Compound  Symmetry  Functional  Result
Pd$_{7}$GeP$_{2}$  I4/mmm, tetragonal  r²SCAN  E above hull 63 meV/atom; energy of cohesion 4.39 eV atom⁻¹; Fermi-level density of states 0.54 per eV per atom; γ$_{bare}$ 12.6 mJ/(mol K²); ρ 9.71 g/cm^3
Nb$_{3}$Mo$_{2}$Mn intermetallic  Cmmm, orthorhombic  r²SCAN  E above hull 57 meV/atom; energy of cohesion 5.68 eV atom⁻¹; Fermi-level density of states 0.65 per eV per atom; γ$_{bare}$ 9.18 mJ/(mol K²); ρ 8.88 g/cm^3
lanthanum manganese silicide LaMn$_{2}$Si$_{3}$  Cmcm, orthorhombic  r²SCAN  E above hull 65 meV/atom; energy of cohesion 4.55 eV atom⁻¹; Fermi-level density of states 0.33 per eV per atom; γ$_{bare}$ 4.74 mJ/(mol K²); ρ 5.70 g/cm^3
lanthanum copper cobalt oxide La$_{3}$Cu$_{2}$CoO$_{9}$  P$\bar{3}$m1, trigonal  r2SCAN+U  E above hull 41 meV/atom; Fermi-level density of states 0.05 per eV per atom; γ$_{bare}$ 2.0 mJ/(mol K²); ρ 7.29 g/cm^3
Sc$_{3}$Rh$_{2}$Ag intermetallic  P4/mmm, tetragonal  r²SCAN  E above hull 4 meV/atom; energy of cohesion 5.11 eV atom⁻¹; Fermi-level density of states 0.48 per eV per atom; γ$_{bare}$ 6.72 mJ/(mol K²); ρ 7.02 g/cm^3
Sc$_{2}$MgZn$_{5}$ intermetallic  Amm2, orthorhombic  r²SCAN  E above hull 63 meV/atom; energy of cohesion 2.42 eV atom⁻¹; Fermi-level density of states 0.46 per eV per atom; γ$_{bare}$ 8.56 mJ/(mol K²); ρ 5.40 g/cm^3
barium palladium antimonide BaPd$_{6}$Sb$_{4}$  P$\bar{6}$m2, hexagonal  r²SCAN  E above hull 73 meV/atom; energy of cohesion 3.92 eV atom⁻¹; Fermi-level density of states 0.42 per eV per atom; γ$_{bare}$ 11.0 mJ/(mol K²); ρ 9.37 g/cm^3; heat of formation with spin-orbit effects included -0.566 eV atom⁻¹
Pt5GaAs  P4/mmm  r²SCAN  E above hull 20 meV/atom; energy of cohesion 5.26 eV atom⁻¹; Fermi-level density of states 0.16 per eV per atom; γ$_{bare}$ 2.66 mJ/(mol K²); ρ 16.88 g/cm^3; heat of formation with spin-orbit effects included -0.343 eV atom⁻¹
La2PdTe  Cmcm  r2SCAN+rVV10  E above hull 85 meV/atom; energy of cohesion 5.10 eV atom⁻¹; Fermi-level density of states 0.67 per eV per atom; γ$_{bare}$ 6.32 mJ/(mol K²); ρ 7.16 g/cm^3; heat of formation with spin-orbit effects included -1.244 eV atom⁻¹
scandium platinum silicide Sc$_{2}$PtSi$_{3}$  Fmmm, orthorhombic  r²SCAN  E above hull 21 meV/atom; energy of cohesion 5.54 eV atom⁻¹; Fermi-level density of states 0.47 per eV per atom; γ$_{bare}$ 6.60 mJ/(mol K²); ρ 5.89 g/cm^3; heat of formation with spin-orbit effects included -0.916 eV atom⁻¹
molybdenum iridium phosphide MoIrP  Pnma, orthorhombic  r²SCAN  E above hull 47 meV/atom; energy of cohesion 5.93 eV atom⁻¹; Fermi-level density of states 0.19 per eV per atom; γ$_{bare}$ 1.35 mJ/(mol K²); ρ 12.76 g/cm^3; heat of formation with spin-orbit effects included -0.532 eV atom⁻¹
WFeRhIr intermetallic  I$\bar{4}$m2, tetragonal  r²SCAN  E above hull 47 meV/atom; energy of cohesion 6.52 eV atom⁻¹; Fermi-level density of states 0.52 per eV per atom; γ$_{bare}$ 4.92 mJ/(mol K²); ρ 15.95 g/cm^3; heat of formation with spin-orbit effects included -0.219 eV atom⁻¹
Mn$_{14}$FeCo intermetallic  P4/mmm, tetragonal  r²SCAN  E above hull 59 meV/atom; energy of cohesion 3.40 eV atom⁻¹; Fermi-level density of states 0.62 per eV per atom; γ$_{bare}$ 23.4 mJ/(mol K²); ρ 6.67 g/cm^3
Ag$_{2}$PdGeSe$_{4}$  I$\bar{4}$, tetragonal  r2SCAN+rVV10  E above hull 143 meV/atom; energy of cohesion 3.34 eV atom⁻¹; Fermi-level density of states 0.74 per eV per atom; γ$_{bare}$ 13.92 mJ/(mol K²); ρ 6.05 g/cm^3
gallium chromium titanium sulfide GaCr$_{2}$Ti$_{2}$S$_{8}$  Imm2, orthorhombic  r²SCAN  E above hull 0.0 meV/atom; energy of cohesion 4.53 eV atom⁻¹; Fermi-level density of states 0.06 per eV per atom; γ$_{bare}$ 1.8 mJ/(mol K²); ρ 3.56 g/cm^3
hafnium selenide Hf$_{2}$Se$_{3}$  C2/m, monoclinic  r²SCAN  E above hull 37 meV/atom; energy of cohesion 5.49 eV atom⁻¹; Fermi-level density of states 0.43 per eV per atom; γ$_{bare}$ 5.05 mJ/(mol K²); ρ 8.77 g/cm^3; heat of formation with spin-orbit effects included -1.423 eV atom⁻¹